{"formula": "Mn4Co3Pd", "sg": "P4/mmm", "xc": "DFT (LDA)", "remark": "doubtful: it relaxed to a cell whose proportions differ from the given one's by over 8%", "unit cell volume (Z = 1) [Å³]": 90.46}
{"formula": "Sn4SiGe3", "sg": "Pmm2, #25", "xc": "DFT (LDA)", "unit cell volume [Å³]": 222.4, "number of formula units Z": 1}